Calculated properties

Cs4RuO5 (space group C2) by r2SCAN meta-GGA → Vzz at the Ru nucleus -25.8 ×10²¹ V/m², Ru quadrupolar asymmetry parameter ηQ 0.13, magnitude of e²qQ/h at the Ru site 287 MHz, highest Ru NQR frequency 85.7 MHz
BaCa2YPt (space group P4/mmm, #123) by r2SCAN meta-GGA → Vzz at the Ba nucleus 3.08 ×10²¹ V/m², Ba quadrupolar asymmetry parameter ηQ 0.00, magnitude of e²qQ/h at the Ba site 17.6 MHz, highest Ba NQR frequency 8.80 MHz, Vzz at the Ca nucleus -5.85 ×10²¹ V/m²
FePt2 (space group Cmcm, #63) by r2SCAN meta-GGA → Vzz at the Fe nucleus -1.26 ×10²¹ V/m²
KAg3Br6 (space group Cmmm, #65) by r²SCAN+rVV10 → Vzz at the K nucleus -1.63 ×10²¹ V/m², K quadrupolar asymmetry parameter ηQ 0.32, magnitude of e²qQ/h at the K site 2.37 MHz, highest K NQR frequency 1.20 MHz